DFT results

| Formula | Symmetry | Theory | Volume-specific absorption cross-section σ_abs/V of a small sphere in H₂O (400–700 nm) [μm²/μm³] | Volume-specific absorption cross-section σ_abs/V of a small sphere in H₂O (700–1350 nm) [μm²/μm³] |
|---|---|---|---|---|
| tetragonal MgPt15Zn4 | P4/mmm | r2SCAN | 14 | 3.8 |
| orthorhombic AuMg3Pd | Cmcm | r2SCAN | 20 | 2.7 |
| Mg2Hf3Zn2 | Cmmm | r2SCAN | 13 | 3.5 |
| orthorhombic Al5BaCuPd | Imm2 | r2SCAN | 13 | 5.6 |
| RhPt3Sb4 | P2/m | r2SCAN | 22 | 4.1 |
| tetragonal AuNb2Ti | P4/mmm | r2SCAN | 13 | 3.7 |
| CaPtZnSi2 | I-4m2 | r2SCAN | 14 | 9.4 |
| Pd4Al3 | R-3 | r2SCAN | 36 | 3.2 |